{"compound": "Sr4Zr4O11", "space_group": "P1, #1", "system": "Ta-on-Zr substitution (Ta(Zr)) (site 4 of 4), 1 out of 8", "method": "HSE06", "remark": "doubtful: it includes the strain energy of another functional's geometry", "substitution energy E_sub [eV]": 2.99}
{"compound": "rock-salt InP", "space_group": "Fm-3m, #225", "system": "Sb-on-P substitution (Sb(P)), 1 out of 16", "method": "MACE-MPA-0 (machine-learned potential)", "substitution energy E_sub [eV]": 0.33}
{"compound": "cinnabar-type HgSe", "system": "Ge-on-Hg substitution (Ge(Hg)), 1 out of 12", "method": "LDA", "remark": "doubtful: it includes the strain energy of another functional's geometry", "substitution energy E_sub [eV]": 0.26}
{"compound": "BaAlBO3F2", "space_group": "P-62c", "system": "As substituting for O, 1 in 18", "method": "PBEsol", "substitution energy E_sub [eV]": 8.30}
{"compound": "AgHg2InTe4", "space_group": "I-42m, #121", "system": "Cd-on-Hg substitution (Cd(Hg)), 1 out of 8", "method": "HSE06", "substitution energy E_sub [eV]": -0.62}
{"compound": "ScPd6Sb", "space_group": "P4/mmm, #123", "system": "As-on-Sb substitution (As(Sb)), 1 out of 4", "method": "rMS-RPBEl", "remark": "doubtful: it includes the strain energy of another functional's geometry", "substitution energy E_sub [eV]": 1.00}
{"compound": "HfAu2Al", "space_group": "Fm-3m, #225", "system": "Pt-on-Au substitution (Pt(Au)), 1 out of 16", "method": "PBEsol", "remark": "doubtful", "substitution energy E_sub [eV]": -1.14}
{"compound": "Hf3Te2", "space_group": "I4/mmm", "system": "Na substituting for Hf (13-fold site), 1 in 15", "method": "r2SCAN+rVV10", "substitution energy E_sub [eV]": 1.48}